Simulation summary

Formula; Symmetry; System; Theory; Remark; Result; measured
tetragonal Li2TlGaTe4; I-4; +1% uniaxial strain along [001]; DFT-r2SCAN; -; "length of lattice vector a 6.414 angstrom; unit-cell edge length c 12.56 angstrom; density 5.129 g/cm^3; average nearest-neighbor distance ⟨dNN⟩ 2.697 angstrom; minimum first-shell coordination distance d_min of Te 2.632 angstrom; distance from Te to its farthest first-shell neighbor 2.880 angstrom"; -
SnSb4Se7; P21/m; -; r²SCAN+rVV10; -; "length of lattice vector a 11.60 angstrom; lattice constant b 4.021 angstrom; unit-cell edge length c 14.80 angstrom"; -
Y2Co3ZnGe4; C222; Sc substituting for Y, 1 in 6; DFT-r2SCAN; -; "length of lattice vector a 5.714 angstrom; lattice constant b 5.711 angstrom; unit-cell edge length c 9.871 angstrom; ⟨dNN⟩ (dopant site, 17-fold coordination) 3.137 angstrom; atomic volume change ΔΩ/Ω0 -0.995 %"; -
RuCo4Si5; P4/mmm; Cu substituting for Co (next to 5 Co, 1 Ru and 8 Si), 1 in 16; DFT-PBEsol; -; "length of lattice vector a 2.842 angstrom; unit-cell edge length c 13.47 angstrom; ⟨dNN⟩ (dopant site, 14-fold coordination) 2.597 angstrom; atomic volume change ΔΩ/Ω0 0.768 %"; -
cubic iron chromium sulfide (FeCr2S4); Fd-3m; -; DFT-PBEsol; not the ground state; "length of lattice vector a 9.718 angstrom; density 4.170 g/cm^3; average nearest-neighbor distance ⟨dNN⟩ 2.256 angstrom"; a = 9.966 Å (daubreeite, spinel type, 298 K, X-ray diffraction), density = 3.83 g/cm³ (daubréelite)
orthorhombic Ba6SrCa2Zn3; Cmm2; +3% biaxial strain in the (001) plane; DFT-r2SCAN; -; "length of lattice vector a 5.857 angstrom; lattice constant b 17.61 angstrom; unit-cell edge length c 10.69 angstrom; density 3.576 g/cm^3; average nearest-neighbor distance ⟨dNN⟩ 3.562 angstrom; minimum first-shell coordination distance d_min of Ca 3.244 angstrom"; -
tetragonal Hf4RhIn; P4/mmm; +2.4% biaxial strain in the (001) plane; DFT-r2SCAN; -; "length of lattice vector a 3.330 angstrom; unit-cell edge length c 11.11 angstrom; density 12.56 g/cm^3; average nearest-neighbor distance ⟨dNN⟩ 2.961 angstrom; minimum first-shell coordination distance d_min of Hf 2.851 angstrom; distance from Hf to its farthest first-shell neighbor 3.330 angstrom"; -
A15 Mo3Al; Pm-3n, no. 223; bismuth-for-aluminum substitution, 1-in-8 replacement; DFT-r2SCAN; -; "length of lattice vector a 4.977 angstrom; ⟨dNN⟩ (dopant site, 12-fold coordination) 2.857 angstrom; atomic volume change ΔΩ/Ω0 1.906 %"; -